Compound & Space group & Functional & CIELAB lightness L* & Colour parameter a* & CIE 1976 b* coordinate & C* value in CIELAB color space \\
\hline
ZrSb & P63/mmc & r2SCAN+rVV10 & 72 & 2 & 0.00 & 2 \\
CrNi5Sb & P4/mmm, tetragonal & DFT (r2SCAN) & 85 & 0.00 & 4 & 4 \\
UNiGa5 & P4/mmm, tetragonal & DFT (r2SCAN) & 81 & 2 & 2 & 3 \\
Y8As3PS3 & R-3m & DFT (r2SCAN) & 52 & 2 & -10 & 11 \\
CaRhIr2B2 & Cmmm, orthorhombic & DFT (r2SCAN) & 74 & -4 & 4 & 5 \\
PrAuSn & P6_3mc, hexagonal & DFT (r2SCAN) & 81 & -2 & 11 & 11 \\
Zr4CuGe & P4/mcc, tetragonal & DFT (r2SCAN) & 79 & 0.00 & 8 & 8 \\
In9GaBi2 & P4/mmm, tetragonal & DFT (r2SCAN) & 93 & 0.00 & 0.00 & 0.00 \\
BiScNbO6 & P4_2nm, tetragonal & DFT (r2SCAN) & 53 & 6 & 5 & 7 \\
ZrCoNi2 & P4/mmm & DFT (r2SCAN) & 85 & -4 & 4 & 6 \\
Hf4Se & I-42d, tetragonal & DFT (r2SCAN) & 78 & 0.00 & 3 & 3 \\
CrB-type HfAl & - & DFT (r2SCAN) & 75 & 0.00 & 2 & 2 \\
Mg12PdIn3 & P4/mmm, tetragonal & DFT (r2SCAN) & 92 & 2 & 1 & 2 \\
CeScSi & I4/mmm, tetragonal & DFT (r2SCAN) & 74 & 3 & 1 & 3 \\
Nb2Ru5SnB2 & P4/mbm, tetragonal & DFT (r2SCAN) & 79 & -1 & 2 & 2 \\
Li2TiIr2ZnGa2 & P-4m2, tetragonal & DFT (r2SCAN) & 77 & -4 & -1 & 5 \\
Sc3PdAl2 & P4/mmm, tetragonal & DFT (r2SCAN) & 80 & -2 & 7 & 7 \\
Ir2Ga & C2/m, monoclinic & DFT (r2SCAN) & 82 & -1 & 5 & 5 \\
Ta4AlGeC2 & P-6m2, hexagonal & DFT (r2SCAN) & 75 & 7 & 4 & 8 \\
Sc2MgAg6 & C2/m, monoclinic & DFT (r2SCAN) & 76 & 2 & 3 & 3 \\
Ag7Au3Zn & P3m1, trigonal & DFT (r2SCAN) & 93 & -2 & 11 & 11 \\
Ca4Pt2Cu & R-3m & DFT (r2SCAN) & 80 & -4 & 7 & 8 \\
Sc2Pt2Si3 & Cmcm & DFT (r2SCAN) & 74 & 1 & 1 & 1 \\
Th2Ge & I4/mcm, tetragonal & DFT (r2SCAN) & 84 & 0.00 & 0.00 & 0.00 \\
Ca5Au4Ge & P4/mmm, tetragonal & DFT (r2SCAN) & 78 & 18 & 11 & 21 \\
WC-type hafnium monosulfide & - & DFT (r2SCAN) & 75 & 1 & 4 & 4 \\
Pd5Cu2Ag & I4/mmm, tetragonal & DFT (r2SCAN) & 84 & 1 & 3 & 3 \\
HfPtIn & P-62c, hexagonal & DFT (r2SCAN) & 79 & -3 & 4 & 5 \\
Mo2Si & I4/mcm & DFT (r2SCAN) & 80 & -1 & 7 & 7 \\
MnRh2Ir5 & I4/mmm, tetragonal & DFT (r2SCAN) & 89 & 0.00 & 2 & 2 \\
Ca2NiCuN & P4/mmm, tetragonal & DFT (r2SCAN) & 75 & 2 & 0.00 & 2 \\
Cu9Fe9S16 & P-42m & DFT (r2SCAN) & 75 & -5 & 8 & 9 \\